Simulation summary

Calculations on TiTaAl6 [C2/m] with DFT-PBEsol yield a lowest Γ-point phonon frequency excluding acoustic modes (imaginary reported as negative) of 153.8 1/cm, a λ of 0.167 and an electron mean free path at 300 K of 14.65 nm.
Calculations on IrPdCuGa [F4̄3m] (at a pressure of 10 GPa) with DFT-r2SCAN yield a lowest Γ-point phonon frequency excluding acoustic modes (imaginary reported as negative) of 165.5 1/cm.
With DFT-PBEsol, we obtain for Li₃Ti₃Ir₃SnSi₂ [Imm2] (+0.75% biaxial strain parallel to (100)) a lowest Γ-point phonon frequency excluding acoustic modes (imaginary reported as negative) of 97.56 1/cm.
Calculations on Ga₂AlPSb₂ [P3m1] (-2% biaxial strain parallel to (101̄0)) with DFT-PBEsol yield a lowest Γ-point phonon frequency excluding acoustic modes (imaginary reported as negative) of 38.44 1/cm.
Calculations on C₆H₆N₂OS₂ [P2₁] (at a pressure of 2 GPa) with r2SCAN+D3(BJ) yield a lowest Γ-point phonon frequency excluding acoustic modes (imaginary reported as negative) of 64.14 1/cm.
Calculations on MgZn₃Se₂Te₂ [P3m1] (-3.6% biaxial strain parallel to (0001)) with DFT-r2SCAN yield a lowest Γ-point phonon frequency excluding acoustic modes (imaginary reported as negative) of 29.15 1/cm.
With DFT-HSE06, we obtain for AlIn3P2AsSb [P1] (+2% uniaxial strain along [010]) a lowest Γ-point phonon frequency excluding acoustic modes (imaginary reported as negative) of 62.56 1/cm.
Calculations on Al₄P₃As [P4̄m2] with DFT-HSE06 yield a lowest Γ-point phonon frequency excluding acoustic modes (imaginary reported as negative) of 101.7 1/cm.
Calculations on BaPdSn₂ [R3̄m] with GAM yield a lowest Γ-point phonon frequency excluding acoustic modes (imaginary reported as negative) of 54.75 1/cm.
Calculations on Ag2GaAlO4 [I-4] with DFT-PBEsol yield a lowest Γ-point phonon frequency excluding acoustic modes (imaginary reported as negative) of 40.23 1/cm.
Calculations on InAlTe₃ [Cmc2₁] with SevenNet-l3i5+D3(BJ) (machine-learned potential) yield a lowest Γ-point phonon frequency excluding acoustic modes (imaginary reported as negative) of 14.37 1/cm.
With DFT-r2SCAN, we obtain for Ruddlesden-Popper K₃Zn₂F₇ (+2.4% biaxial strain parallel to (100)) a lowest Γ-point phonon frequency excluding acoustic modes (imaginary reported as negative) of 64.81 1/cm, a ⟨ε∞⟩ of 2.144 and a mean long-wavelength refractive index of 1.464.
With DFT-r2SCAN, we obtain for Sb₂GeO₅ [Cmc2₁] a lowest Γ-point phonon frequency excluding acoustic modes (imaginary reported as negative) of 43.81 1/cm, a ⟨ε∞⟩ of 4.561 and a mean long-wavelength refractive index of 2.136.
Calculations on Ga₄AlN₂As₃ [R3m] (+1% biaxial strain parallel to (0001)) with DFT-r2SCAN yield a lowest Γ-point phonon frequency excluding acoustic modes (imaginary reported as negative) of 49.83 1/cm.
With DFT-PBEsol, we obtain for ScIn₂N₃ [Imm2] a lowest Γ-point phonon frequency excluding acoustic modes (imaginary reported as negative) of 105.4 1/cm.
Calculations on Mn₂P [P4/nmm] (at the lattice parameters of Mn₂As) with DFT-HSE06 yield a lowest Γ-point phonon frequency excluding acoustic modes (imaginary reported as negative) of 95.60 1/cm.